Calculated properties

1. B3Ca4LaO10 (Cm, #8): DFT-r2SCAN lowest q = 0 optical phonon frequency ν_opt (minus sign if imaginary) 21.91 cm⁻¹, one-third of the trace of the high-frequency dielectric tensor 3.051, polarization-averaged long-wavelength refractive index 1.747